Simulation summary

Formula  Symmetry  Method  Remark  Result
Ba4Ir3Ga  P-3m1  r2SCAN meta-GGA  -  volume per atom 30.6 Å³ per atom
HfNiSi3  Cmmm  r2SCAN meta-GGA  -  density 7.27 g/cm^3; ΔE vs. competing phases 31 meV per atom; E_coh 5.54 eV atom⁻¹; Fermi-level density of states 0.18 per eV per atom
γ-magnesium orthosilicate  -  WC  -  effective mass of electrons 0.38 mₑ
SnPS₃  R3̄  GLLB-SC  doubtful: differences from other cells or methods may come from unequal k-meshes, smearings or other settings  hole effective mass m_h* harmonically averaged over directions 0.755 mₑ